Computed values

## stannite CuZn2InS4 (space group I-42m)
r²SCAN results
isochoric molar heat capacity at 50 K: 53.6 J/(mol K)
isochoric molar heat capacity at 100 K: 108.0 J/(mol K)
isochoric molar heat capacity at 200 K: 163.2 J/(mol K)
isochoric molar heat capacity at 298 K: 181.6 J/(mol K)
isochoric molar heat capacity at 600 K: 194.4 J/(mol K)
isochoric molar heat capacity at 1000 K: 197.6 J/(mol K)